GaTi3 (Pmmn) | r2SCAN | elastic tensor component C44 53.6 GPa | elastic tensor component C55 85.8 GPa | elastic tensor component C66 61.5 GPa
Ge5Rh3Tm2 (C2/c) | r2SCAN | elastic tensor component C11 161 GPa | elastic tensor component C12 139 GPa | elastic tensor component C13 127 GPa | elastic tensor component C22 212 GPa | elastic tensor component C23 108 GPa | elastic tensor component C33 159 GPa